First-principles data

Compound & Space group & Functional & Remark & Result \\
\hline
trigonal Te & P3221 & r2SCAN+rVV10 & - & cell volume 103.0 Å³; number of atoms in the cell 3 \\
NbHfO4 & P21/c, #14 & MACE-MPA-0 (machine-learned potential) & - & cell volume 150.4 Å³; number of atoms in the cell 12; volume per atom 12.54 Å³ \\
ZnCl2 (zinc dichloride) & P-3m1, #164 & DFT (r2SCAN) & - & cell volume (Z = 1) 66.63 Å³; volume per atom 22.21 Å³ \\
AlCdSrSi2 & P3m1, #156 & MACE-MPA-0 (machine-learned potential) & - & cell volume (5 atoms) 122.2 Å³ \\
L12 PbPd3 & - & revPBE+D3 & - & cell volume (Z = 1) 65.28 Å³ \\
SnGdN & P4/nmm, #129 & hybrid DFT (HSE06) & - & cell volume 137.9 Å³; number of atoms in the cell 6; volume per atom 22.98 Å³ \\
Mo2W2SSe7 & P3m1, #156 & GFN1-xTB (tight binding) & - & cell volume 228.2 Å³; number of atoms in the cell 12 \\
BiHg8Cd7O16 & C2/m & hybrid DFT (HSE06) & - & cell volume 1091 Å³; number of atoms in the cell 64 \\
ZnCaSi2N4 & I-4, #82 & MACE-MPA-0 (machine-learned potential) & - & cell volume 183.4 Å³; number of atoms in the cell 16 \\
In8Sc7AcF48 & P-1, #2 & r2SCAN0 & - & cell volume 1024 Å³; number of formula units Z 1 \\
CeRu2Si2 & I4/mmm & rev-vdW-DF2 & - & cell volume (Z = 2) 169.1 Å³ \\
Pt2Ir2GeSi3 & Pm, #6 & PET-OMat-S (machine-learned potential) & - & cell volume 122.3 Å³; number of atoms in the cell 8 \\
Ca2Rh3Sb & R-3m & r2SCAN+D3(BJ) & - & cell volume (hexagonal axes, 18 atoms) 336.7 Å³ \\
AlCoRuTi & F-43m, #216 & r2SCAN+rVV10 & - & cell volume 205.7 Å³; number of formula units Z 4 \\
SnTiZn2O6 & R3, #146 & DFT (PBEsol) & - & cell volume (hexagonal axes) 326.4 Å³; number of atoms in the cell 30 \\
PbTa2V2O11 & R-3m & DFT (r2SCAN) & - & cell volume (hexagonal axes, 48 atoms) 726.6 Å³; volume per atom 15.14 Å³ \\
Sn3Si & Pmma, #51 & GFN1-xTB (tight binding) & - & cell volume 245.2 Å³; number of atoms in the cell 8; volume per atom 30.65 Å³ \\
LaFeO3 (lanthanum orthoferrite) & P-3m1, #164 & DFT (PBEsol) & - & cell volume 128.5 Å³; number of atoms in the cell 10 \\
MnP-type FeAs & Pnma & MACE-MPA-0 (machine-learned potential) & - & cell volume (Z = 4) 105.5 Å³ \\
Li2NaAsI6 & R3, #146 & r2SCAN+rVV10 & - & cell volume (hexagonal axes) 975.9 Å³; number of formula units Z 3 \\
C18H16Cl2N4O2S2 & P-1, #2 & r2SCAN+D3(BJ) & - & cell volume 463.4 Å³; number of atoms in the cell 44 \\
MoWGe2Si2 & Amm2, #38 & DFT (r2SCAN) & - & cell volume 341.5 Å³; number of atoms in the cell 24 \\
Zr6IrGe2 & P-62m & DFT (r2SCAN) & - & cell volume 182.3 Å³; number of formula units Z 1 \\
Ir2Al3Si & Cm & DFT (r2SCAN) & - & cell volume (12 atoms) 177.6 Å³ \\
Ir4ZrSc & F-43m, #216 & DFT (PBEsol) & - & cell volume (Z = 4) 394.4 Å³ \\
Sn2Ga2Co3 & R-3m, #166 & PET-OMat-S (machine-learned potential) & - & cell volume (hexagonal axes) 320.0 Å³; number of atoms in the cell 21; volume per atom 15.24 Å³ \\
HgH2PO4 & P21/c, #14 & r2SCAN+rVV10 & - & cell volume (32 atoms) 389.4 Å³ \\
TiZr2Mg & P4/mmm, #123 & MACE-MPA-0 (machine-learned potential) & - & cell volume 86.10 Å³; number of atoms in the cell 4; volume per atom 21.52 Å³ \\
FeInLa2O6 & R-3, #148 & SevenNet-0+D3(BJ) (machine-learned potential) & not the ground state & cell volume (hexagonal axes) 397.3 Å³; number of atoms in the cell 30 \\
BiCuS & P1, #1 & DFT (r2SCAN) & - & cell volume 143.6 Å³; number of formula units Z 2; volume per atom 23.93 Å³ \\
Pd2La & P6/mmm, #191 & DFT (PBE) & - & cell volume 69.78 Å³; number of formula units Z 1; volume per atom 23.26 Å³ \\
Hf3TiCN3 & Pmmm & HSEsol & - & cell volume (8 atoms) 88.71 Å³; volume per atom 11.09 Å³ \\